Simulation summary

With r2SCAN, we obtain for Ca$_2$Ag$_9$Al$_8$ (R-3m) a conventional cell volume (hexagonal axes) of 1045 Å³, a number of formula units Z of 3 and a volume per atom of 18.33 Å³.
Calculations on V$_2$W$_3$N$_5$ (P-6m2) with r2SCAN yield a cell volume V of 95.62 Å³ and a number of formula units Z of 1.